Calculations on Sr₂Eu₂SnF₁₀ (space group #139) with r²SCAN yield a density of states at the Fermi level of 0.22 per eV per atom.

Calculations on ScPd₄Ga₃ (space group #146) with r²SCAN yield a net magnetic moment μ of 0.00 μB per atom.

With r²SCAN, we obtain for IrIn₃ (space group #62) an average volume per atom of 20.9 A^3/atom.

Calculations on Ba2MgZn7 (space group P-4m2) with r²SCAN yield a minimum Zn–Zn interatomic distance of 2.59 Å, a shortest Mg–Zn bond length of 2.73 Å and a shortest Ba–Zn bond length of 3.46 Å.

With r²SCAN, we obtain for LaZnPO (space group R-3m) (at 600 K) an a-axis κ_ph within one 100 nm crystallite of 3.4 W/(m K), an intragrain lattice thermal conductivity along b for a grain size of 100 nm of 3.4 W/(m K) and a phonon thermal conductivity in the c direction inside one 100 nm grain of 1.7 W/(m K).

Calculations on ZrMn₂ (space group #194) with r²SCAN yield a Zr root mean square displacement (1D RMSD) at 0 K of 0.036 Å and a Mn root mean square displacement (1D RMSD) at 0 K of 0.042 Å.

Calculations on MgNiIrSn (space group #119) with r²SCAN yield a hyperbolic bandwidth of 0.00 eV and a mean imaginary dielectric constant ε₂ due to interband transitions at wavelengths of 800 to 2500 nm of 26.

Calculations on K2TeCl4Br2 (space group I4/mmm) with optB88-vdW yield an average volume per atom of 30.6 A^3/atom.

Calculations on NaAlSi (space group #129) with r²SCAN yield a ħω_ph at 50% of cumulative ρ(77 K) of 16 meV.

Calculations on ScZrS₂ (space group #160) with r²SCAN yield a bulk elastic modulus of 123 GPa.

Calculations on Ba₆FeCoC₈ (space group #2) with GGA-PBEsol yield a net magnetic moment μ of 0.07 μB per atom.

Calculations on Zr₃PtGa₃ (space group #12) with r²SCAN yield a volume-normalised absorption cross-section of a small spherical particle in water over 400–700 nm of 16 μm²/μm³ and a volume-normalised absorption cross-section of a small spherical particle in water over 700–1350 nm of 6.3 μm²/μm³.